Within r2SCAN meta-GGA, YAlSe3 (space group Pnma) is found to have a shear modulus of 31 GPa and a modulus of elasticity of 82 GPa. Within r2SCAN meta-GGA, Mg4GeSi (space group P4/mmm) is found to have a shear modulus of 50.4 GPa, a modulus of elasticity of 117 GPa, a Poisson's coefficient ν of 0.16, a calculated density of 2.57 g cm⁻³, an incompressibility K of 57.0 GPa and a universal anisotropy index A^U of 0.00. Within r2SCAN meta-GGA, Ca2Hf3O8 (space group C2/m) is found to have a shear modulus of 55 GPa and a modulus of elasticity of 144 GPa. Within r2SCAN meta-GGA, Cu2NiGe (space group Pmmn) is found to have a shear modulus of 53 GPa and a modulus of elasticity of 144 GPa.